DFT results

Formula  Space group  Functional  Result
Ga7N3SbAs3  R3, no. 146  PET-OMAD-S (machine-learned potential)  unit cell volume (hexagonal axes) 735.1 Å³; number of formula units Z 3
Y4SbAs3  Cmmm, no. 65  r²SCAN+rVV10  unit cell volume 411.2 Å³; number of atoms in the cell 16; volume per atom 25.70 Å³
BaIrO4  P1  DFT (r2SCAN)  unit cell volume 521.3 Å³; number of atoms in the cell 36
Ti2Mo3Si4  P2_1/c, no. 14  DFT (r2SCAN)  unit cell volume (18 atoms) 263.9 Å³; volume per atom 14.66 Å³
CaIrZn2  Cmcm, no. 63  hybrid DFT (HSE06)  unit cell volume 315.2 Å³; number of atoms in the cell 16
Ta3NbO10  Pm, no. 6  PET-MAD-S 1.6 (machine-learned potential)  unit cell volume (14 atoms) 251.4 Å³
Ni3(AsO4)2  P2_1/c, no. 14  r²SCAN+U  unit cell volume (26 atoms) 296.9 Å³
MoSi2-type OsAl2  -  AM05  unit cell volume (Z = 2) 82.38 Å³
AgInSe2  R-3m, no. 166  hybrid DFT (HSE06)  unit cell volume (hexagonal axes, Z = 3) 272.3 Å³; volume per atom 22.69 Å³
CoAlGe  P4_2/mmc, no. 131  MACE-MPA-0 (machine-learned potential)  unit cell volume 88.72 Å³; number of formula units Z 2; volume per atom 14.79 Å³
AlBAs2  P-4m2, no. 115  PBE+D3(BJ)  unit cell volume 72.27 Å³; number of atoms in the cell 4; volume per atom 18.07 Å³
PtSiCSn  Pmm2, no. 25  MACE-MPA-0 (machine-learned potential)  unit cell volume (8 atoms) 137.5 Å³; volume per atom 17.19 Å³